Computed values

Hf2TiS6 (C2/m), electrons; r²SCAN with spin–orbit coupling (remark: The undoped crystal's own electrons and holes change the coefficient by 10 μV/K or more up to 10¹⁸ per cm³ at 600 K and up to 10¹⁹ at 900 K, and the second set's often at heavier doping and lower temperature too. Those values, of which some even have their sign reversed, hang on the gap, and on giving electrons and holes the same relaxation time. r2SCAN usually makes a gap too narrow. HSE06 gives these bands a gap of 1.28 eV); Seebeck coefficient at 600 K (doping 1e+18 per cm³): -546 μV/K; Seebeck coefficient at 600 K (doping 1e+19 per cm³): -497 μV/K; Seebeck coefficient at 600 K (doping 1e+20 per cm³): -304 μV/K; Seebeck coefficient at 600 K (doping 1e+21 per cm³): -126 μV/K
Al2Ge2O7 (P21/c), holes; r²SCAN with spin–orbit coupling; Seebeck coefficient at 600 K (doping 1e+18 per cm³): 820 μV/K; Seebeck coefficient at 600 K (doping 1e+19 per cm³): 622 μV/K; Seebeck coefficient at 600 K (doping 1e+20 per cm³): 424 μV/K; Seebeck coefficient at 600 K (doping 1e+21 per cm³): 229 μV/K
AgInS2 (Pna21), holes; HSE06 with spin–orbit coupling; Seebeck coefficient at 600 K (doping 1e+18 per cm³): 670 μV/K; Seebeck coefficient at 600 K (doping 1e+19 per cm³): 472 μV/K; Seebeck coefficient at 600 K (doping 1e+20 per cm³): 283 μV/K; Seebeck coefficient at 600 K (doping 1e+21 per cm³): 119 μV/K
YCu2ScO2Se2 (P4mm), electrons; HSE06 with spin–orbit coupling; Seebeck coefficient at 600 K (doping 1e+18 per cm³): -638 μV/K; Seebeck coefficient at 600 K (doping 1e+19 per cm³): -440 μV/K; Seebeck coefficient at 600 K (doping 1e+20 per cm³): -245 μV/K; Seebeck coefficient at 600 K (doping 1e+21 per cm³): -79 μV/K
ordered Hf0.75Zr0.25O2 (I-42m), electrons; HSE06 with spin–orbit coupling; Seebeck coefficient at 600 K (doping 1e+18 per cm³): -700 μV/K; Seebeck coefficient at 600 K (doping 1e+19 per cm³): -502 μV/K; Seebeck coefficient at 600 K (doping 1e+20 per cm³): -312 μV/K; Seebeck coefficient at 600 K (doping 1e+21 per cm³): -147 μV/K
NdZnAsO (P4/nmm), electrons; HSE06; Seebeck coefficient at 600 K (doping 1e+18 per cm³): -504 μV/K; Seebeck coefficient at 600 K (doping 1e+19 per cm³): -314 μV/K; Seebeck coefficient at 600 K (doping 1e+20 per cm³): -167 μV/K; Seebeck coefficient at 600 K (doping 1e+21 per cm³): -67 μV/K
CdIn4Sb4Se (R3m), holes; HSE06 with spin–orbit coupling; Seebeck coefficient at 600 K (doping 1e+19 per cm³): 170 μV/K; Seebeck coefficient at 600 K (doping 1e+20 per cm³): 80 μV/K
Sr3As4 (Fdd2), electrons; r²SCAN with spin–orbit coupling (remark: The undoped crystal's own electrons and holes change the coefficient by 10 μV/K or more up to 10¹⁹ per cm³ at 900 K, and the second set's often at heavier doping and lower temperature too. Those values hang on the gap, and on giving electrons and holes the same relaxation time. r2SCAN usually makes a gap too narrow. HSE06 gives these bands a gap of 1.12 eV); Seebeck coefficient at 600 K (doping 1e+18 per cm³): -603 μV/K; Seebeck coefficient at 600 K (doping 1e+19 per cm³): -408 μV/K; Seebeck coefficient at 600 K (doping 1e+20 per cm³): -223 μV/K; Seebeck coefficient at 600 K (doping 1e+21 per cm³): -79 μV/K
BaCa2O3 (P-3m1), holes; r²SCAN with spin–orbit coupling; Seebeck coefficient at 600 K (doping 1e+18 per cm³): 779 μV/K; Seebeck coefficient at 600 K (doping 1e+19 per cm³): 581 μV/K; Seebeck coefficient at 600 K (doping 1e+20 per cm³): 387 μV/K; Seebeck coefficient at 600 K (doping 1e+21 per cm³): 216 μV/K
CuGa3As2Se2 (P-4m2), holes; r²SCAN with spin–orbit coupling (remark: The undoped crystal's own electrons and holes change the coefficient by 10 μV/K or more up to 10¹⁹ per cm³ at 600 K and up to 10²⁰ at 900 K, and the second set's often at heavier doping and lower temperature too. Those values, of which some even have their sign reversed, hang on the gap, and on giving electrons and holes the same relaxation time. r2SCAN usually makes a gap too narrow. HSE06 gives these bands a gap of 0.91 eV); Seebeck coefficient at 600 K (doping 1e+18 per cm³): -79 μV/K; Seebeck coefficient at 600 K (doping 1e+19 per cm³): 388 μV/K; Seebeck coefficient at 600 K (doping 1e+20 per cm³): 256 μV/K; Seebeck coefficient at 600 K (doping 1e+21 per cm³): 110 μV/K
CaTiWO6 (P-31c), holes; r²SCAN with spin–orbit coupling; Seebeck coefficient at 600 K (doping 1e+18 per cm³): 813 μV/K; Seebeck coefficient at 600 K (doping 1e+19 per cm³): 615 μV/K; Seebeck coefficient at 600 K (doping 1e+20 per cm³): 416 μV/K; Seebeck coefficient at 600 K (doping 1e+21 per cm³): 220 μV/K
BaWO4-II, electrons; HSE06 with spin–orbit coupling (remark: The electrons are so heavy that they may hop rather than move in bands, which the calculation assumes); Seebeck coefficient at 600 K (doping 1e+18 per cm³): -724 μV/K; Seebeck coefficient at 600 K (doping 1e+19 per cm³): -526 μV/K; Seebeck coefficient at 600 K (doping 1e+20 per cm³): -327 μV/K; Seebeck coefficient at 600 K (doping 1e+21 per cm³): -124 μV/K